Computed values

Calculations on ZnMnF6 (space group R-3) with r²SCAN+SOC yield an orbital magnetic moment of manganese with spins along c of -0.019 μ_B and an orbital magnetic moment of manganese with spins along the a axis of -0.019 μ_B.

Calculations on MgAu3Ge (space group P-1) with r²SCAN yield a gold 5d occupation number per atom of 9.7, an occupied Au 5d band center relative to the Fermi level of -4.93 eV, a germanium 4s occupation number per atom of 1.8, an occupied Ge 4s band center relative to the Fermi level of -8.41 eV, a germanium 4p occupation number per atom of 3.1 and an occupied Ge 4p band center relative to the Fermi level of -4.18 eV.

With r²SCAN+rVV10 shifted to the HSE06 gap, we obtain for Cs2RuBr2Cl4 (space group I4/mmm) a RI at 589 nm (polarization ⊥ c) of 1.94 and a refractive index at 589 nm for light polarized along c of 1.99.

With r²SCAN, we obtain for a random alloy of (GaxGd1−x)2O3 (x = 0.9585) (space group C2/m, monoclinic) an average volume per atom of 10.7 A^3/atom.

Calculations on C3La2Mo2 (space group P2_1/c, monoclinic) with r²SCAN yield an average volume of lanthanum atoms by Bader partitioning of 21.3 Å³, an average volume of molybdenum atoms by Bader partitioning of 15.3 Å³ and an average volume of carbon atoms by Bader partitioning of 13.9 Å³.

With r²SCAN, we obtain for NaPtRbS2 (space group Cmc2_1, orthorhombic) a Bader partial charge averaged over Rb sites of 0.78 e, a Bader partial charge averaged over Na sites of 0.86 e, a Bader partial charge averaged over Pt sites of 0.04 e and a Bader partial charge averaged over S sites of -0.84 e.

With r²SCAN, we obtain for Au6PtZn (space group I4/mmm, tetragonal) a DOS(EF) of 0.32 per eV per atom.

With r²SCAN, we obtain for ScZn2Al (space group P4/mmm) an imaginary part of the interband dielectric function at 0.5 eV of 30, an imaginary part of the interband dielectric function at 0.75 eV of 25, an imaginary part of the interband dielectric function at 1 eV of 25, an imaginary part of the interband dielectric function at 1.25 eV of 24, an imaginary part of the interband dielectric function at 1.5 eV of 17 and an imaginary part of the interband dielectric function at 2 eV of 15.